Simulation summary

formula, theory, remark, result
Th (100) grown on SiS2 (010), r2SCAN+rVV10, this method failed a lab check: work of separation, work of separation 1.86 J/m^2
TaN (10-10) (P-6m2) grown on Ru (10-10), r2SCAN+rVV10, -, work of separation 3.29 J/m^2; shortest nearest-neighbor distance across the interface 2.08 Å; contact potential difference Φ(film) − Φ(substrate) 0.60 eV
AlP (110) grown on RuSi (110), r2SCAN+rVV10, -, work of separation 2.10 J/m^2; shortest nearest-neighbor distance across the interface 2.16 Å; interface dipole Δ -0.53 eV
"TaS2 (0001) grown on PtIn2 (111), lattice match 2", r2SCAN+rVV10, -, work of separation 1.04 J/m^2; shortest nearest-neighbor distance across the interface 2.58 Å; contact potential difference Φ(film) − Φ(substrate) 1.84 eV
monoclinic Ga2O3 (100) grown on cubic GaN (110), r2SCAN+rVV10, -, work of separation 1.81 J/m^2; shortest nearest-neighbor distance across the interface 1.84 Å; interface dipole Δ -0.171 eV
"I4/mmm In(001) on Pnma MoGe2(001), fit 3", r2SCAN+rVV10, -, work of separation 2.36 J/m^2; shortest nearest-neighbor distance across the interface 2.80 Å; contact potential difference Φ(film) − Φ(substrate) -0.0983 eV
Al4CO4 (110) grown on Ag2SO4 (001), r2SCAN+rVV10, -, work of separation 1.40 J/m^2; shortest nearest-neighbor distance across the interface 1.86 Å; interface dipole Δ 0.00256 eV
Ba2BiSbO6 (10-11) grown on Al4C3 (0001), r2SCAN+rVV10, -, work of separation 0.782 J/m^2; shortest nearest-neighbor distance across the interface 1.89 Å; interface dipole Δ -1.42 eV
Pca21 HfO2(100) on R-3c Fe2O3(10-11), r2SCAN+rVV10, -, work of separation 1.91 J/m^2; shortest nearest-neighbor distance across the interface 1.91 Å; interface dipole Δ 0.62 eV
Pb (111) grown on Ru (0001), r2SCAN+rVV10, -, work of separation 2.57 J/m^2; shortest nearest-neighbor distance across the interface 2.71 Å; contact potential difference Φ(film) − Φ(substrate) -1.44 eV
"Pt (100) grown on Ag2BaS2 (10-11), lattice match 2", r2SCAN+rVV10, this method failed a lab check: work of separation, work of separation 1.72 J/m^2
fcc Co (100) grown on AlGaN2 (010) [wurtzite (10-10)], r2SCAN+rVV10, this method failed a lab check: work of separation, work of separation 2.43 J/m^2
BaAg2 (011) grown on Pd13Te3 (111), r2SCAN+rVV10, -, work of separation 2.34 J/m^2; shortest nearest-neighbor distance across the interface 2.63 Å; contact potential difference Φ(film) − Φ(substrate) -2.39 eV
Al (100) grown on NiGe (001), r2SCAN+rVV10, -, work of separation 2.21 J/m^2; shortest nearest-neighbor distance across the interface 2.47 Å; contact potential difference Φ(film) − Φ(substrate) -0.205 eV
Pm-3m RbHgF3(110) on Pnma MoO3(100), r2SCAN+rVV10, -, work of separation 0.26 J/m^2; shortest nearest-neighbor distance across the interface 2.61 Å; interface dipole Δ -0.01 eV
F-43m ScPdSb(110) on F-43m AlAs(110), r2SCAN+rVV10, -, work of separation 1.26 J/m^2; shortest nearest-neighbor distance across the interface 2.45 Å; interface dipole Δ -0.432 eV
Al (111) grown on InS (101), r2SCAN+rVV10, this method failed a lab check: work of separation, work of separation 0.82 J/m^2
C2/c BeP2(11-1) on P-3m1 HfS2(0001), r2SCAN+rVV10, -, work of separation 0.30 J/m^2; shortest nearest-neighbor distance across the interface 2.24 Å; interface dipole Δ -0.44 eV
P21/m Nb2Se3(10-1) on F-43m TiNiSn(110), r2SCAN+rVV10, this method failed a lab check: work of separation, work of separation 1.51 J/m^2
Pm-3m NiAl(111) on P4/mmm K2PdCl4(100), r2SCAN+rVV10, this method failed a lab check: work of separation, work of separation 0.732 J/m^2
LaBi (100) grown on ZnSe (110), r2SCAN+rVV10, this method failed a lab check: work of separation, work of separation 0.443 J/m^2
GaP (100) grown on CaGeN2 (001), r2SCAN+rVV10, -, work of separation 3.15 J/m^2; shortest nearest-neighbor distance across the interface 1.99 Å; interface dipole Δ 2.54 eV
Pm-3m CoGa(110) on P4/mmm MnPt(110), r2SCAN+rVV10, -, work of separation 3.70 J/m^2; shortest nearest-neighbor distance across the interface 2.43 Å; contact potential difference Φ(film) − Φ(substrate) 0.418 eV
F-43m ZnSe(110) on F-43m AlP(110), r2SCAN+rVV10, -, work of separation 1.72 J/m^2; distance between the closest film and substrate atoms 2.31 Å; interface dipole Δ -0.09 eV
LaMg3 (111) grown on Pd3P2S8 (0001), r2SCAN+rVV10, this method failed a lab check: work of separation, work of separation 0.43 J/m^2
VH2 (111) grown on BaF2 (111), r2SCAN+rVV10, this method failed a lab check: work of separation, work of separation 0.35 J/m^2
MgAu (110) grown on MgPd (110), r2SCAN+rVV10, -, work of separation 2.40 J/m^2; shortest nearest-neighbor distance across the interface 2.75 Å; contact potential difference Φ(film) − Φ(substrate) 0.0242 eV
"Ru (10-11) grown on Cu (100), lattice match 2", r2SCAN+rVV10, -, work of separation 4.24 J/m^2; shortest nearest-neighbor distance across the interface 2.47 Å; contact potential difference Φ(film) − Φ(substrate) 0.497 eV
Sc (0001)/KMgF3 (110) (cubic perovskite type) interface, r2SCAN+rVV10, this method failed a lab check: a work of adhesion's change between two substrates, "work of separation 1.04 J/m^2; effective work of adhesion min(W_sep, 2γ_metal) 1.04 J/m^2; Young's contact angle 108 degrees"
ScAs (100) grown on VN (100), r2SCAN+rVV10, -, work of separation 1.00 J/m^2; shortest nearest-neighbor distance across the interface 2.31 Å; contact potential difference Φ(film) − Φ(substrate) 0.571 eV
C2/m Al2O3(100) on I41/a BaWO4(001), r2SCAN+rVV10, -, work of separation 0.839 J/m^2; shortest nearest-neighbor distance across the interface 2.01 Å; interface dipole Δ 0.746 eV
Re (0001)/Y2SiO5 (001) (X2 oxyorthosilicate type) interface, r2SCAN+rVV10, this method failed a lab check: a work of adhesion's change between two substrates, "work of separation 1.26 J/m^2; effective work of adhesion min(W_sep, 2γ_metal) 1.26 J/m^2; Young's contact angle 127 degrees"